Simulation summary

| crystal | space group | functional | result |
|---|---|---|---|
| rhombohedral In$_3$Bi$_3$Se$_7$S | R3m | r²SCAN | cell volume V (hexagonal axes) 1265 Å³; number of formula units Z 3 |
| tetragonal Nb$_3$S$_2$ | I4/mmm | rVV10 | cell volume V 182.2 Å³; number of formula units Z 2; volume per atom 18.22 Å³ |
| Ti2CoNiSi2 | R3m | r2SCAN+rVV10 | cell volume V (hexagonal axes, Z = 3) 259.2 Å³; volume per atom 14.40 Å³ |
| φ-AgIn2 | I4/mcm | r²SCAN | cell volume V (Z = 4) 269.3 Å³; volume per atom 22.44 Å³ |
| tetragonal SrLaAlGeO$_6$ | P4mm | GGA-PBEsol | cell volume V (10 atoms) 109.5 Å³ |
| trigonal GeSi$_4$C$_5$ | P3m1 | GFN1-xTB (tight binding) | cell volume V (10 atoms) 114.8 Å³; volume per atom 11.48 Å³ |
| orthorhombic GaAlAs$_2$ | Pmc2$_1$ | PET-OMAD-S (machine-learned potential) | cell volume V (8 atoms) 182.7 Å³ |
| TiP-type hafnium phosphide | P6$_3$/mmc | r²SCAN | cell volume V (8 atoms) 143.7 Å³; volume per atom 17.96 Å³ |
| tetragonal Ta$_8$Al$_2$SiGe | P422 | r²SCAN | cell volume V 200.1 Å³; number of formula units Z 1 |
| orthorhombic InAlN$_2$ | Pna2$_1$ | r²SCAN | cell volume V (16 atoms) 203.5 Å³ |
| Li3CuMn2S4 | P-42m | GGA-PBE | cell volume V 181.8 Å³; number of formula units Z 1; volume per atom 18.18 Å³ |
| tetragonal RhPd$_2$Be$_3$ | P4/mmm | r²SCAN | cell volume V 65.52 Å³; number of formula units Z 1; volume per atom 10.92 Å³ |
| tetragonal LiV$_3$O$_4$ | P4$_1$22 | r2SCAN+U | cell volume V (32 atoms) 300.2 Å³ |
| LaRuGa2 | Cmcm | r²SCAN | cell volume V (16 atoms) 319.0 Å³; volume per atom 19.94 Å³ |
| monoclinic Ca$_3$Nb$_2$O$_8$ | C2/m | GGA-PBEsol | cell volume V (26 atoms) 373.4 Å³ |
| Sn8As6SeS | Immm | SevenNet-0 (machine-learned potential) | cell volume V (32 atoms) 795.4 Å³ |
| tetragonal RuNi$_3$Al$_4$ | P4/mmm | TM | cell volume V 96.66 Å³; number of formula units Z 1 |
| triclinic C$_8$H$_9$N$_3$O$_2$Se$_2$ | P-1 | DFT-LDA | cell volume V (Z = 2) 479.4 Å³ |
| monoclinic NbMo$_3$SSe$_7$ | Pm | rev-vdW-DF2 | cell volume V (Z = 1) 244.9 Å³ |
| tetragonal Si$_2$GeSn | P-4m2 | WC | cell volume V (4 atoms) 98.19 Å³ |
| YPd5Ga | P4/mmm | r²SCAN | cell volume V 117.9 Å³; number of formula units Z 1 |
| monoclinic K$_2$Fe$_2$VO$_5$(PO$_4$) | C2/m | r2SCAN+U | cell volume V 889.8 Å³; number of atoms in the cell 60 |
| orthorhombic Zr$_2$Fe$_2$Sn | Cmmm | MACE-MPA-0 (machine-learned potential) | cell volume V 181.8 Å³; number of atoms in the cell 10 |
| monoclinic In$_2$AlGa$_2$P$_4$As | Cm | GGA-PBEsol | cell volume V 452.4 Å³; number of atoms in the cell 20; volume per atom 22.62 Å³ |